First-principles data

When breyite (CaSiO₃) is calculated with G0W0@r²SCAN, the calculated excess of the least direct gap over the band gap by G0W0, before the exciton is 0.00 eV.